We ran hybrid DFT (HSE06) on Y4InSe2S (I4/mmm, no. 139) and found that its unit cell volume (16 atoms) is 394.7 Å³.
When rock-salt KBr (Fm-3m) is calculated with DFT (PBEsol), the unit cell volume is 281.7 Å³ and the number of formula units Z is 4.
We ran DFT (r2SCAN) on YbPd2 (Fd-3m, no. 227) (remark: doubtful: two programs disagree under PBEsol) and found that its unit cell volume (Z = 8) is 433.6 Å³.
We ran DFT (PBE) on PrCrSb3 (Pbcm) and found that its unit cell volume is 508.4 Å³, its number of formula units Z is 4 and its volume per atom is 25.42 Å³.
When Cs2AgYBr6 (I4/mmm, no. 139) is calculated with PET-OMAD-S (machine-learned potential), the unit cell volume is 682.9 Å³, the number of formula units Z is 2 and the volume per atom is 34.15 Å³.
We ran r2SCAN+rVV10 on AlSiTe (R-3m, no. 166) and found that its unit cell volume (hexagonal axes, Z = 6) is 488.7 Å³ and its volume per atom is 27.15 Å³.
We ran DFT (r2SCAN) on RbSb2F11 (P-1, no. 2) and found that its unit cell volume (Z = 1) is 215.3 Å³.
We ran DFT (r2SCAN) on ZnNb3S6 (P6322, no. 182) and found that its unit cell volume is 364.4 Å³, its number of atoms in the cell is 20 and its volume per atom is 18.22 Å³.
When Rb2Ho2PaSe6 (C2/m) is calculated with r2SCAN+rVV10, the unit cell volume is 718.1 Å³ and the number of formula units Z is 2.
We ran r2SCAN+rVV10 on Ca2ScGaTe5 (Cmc21, no. 36) and found that its unit cell volume is 1073 Å³ and its number of atoms in the cell is 36.
When YBiO4 (C2/c, no. 15) is calculated with DFT (r2SCAN), the unit cell volume is 316.6 Å³, the number of formula units Z is 4 and the volume per atom is 13.19 Å³.
When Sr3Al2P4 (C2/c, no. 15) is calculated with r2SCAN+rVV10, the unit cell volume (36 atoms) is 887.4 Å³.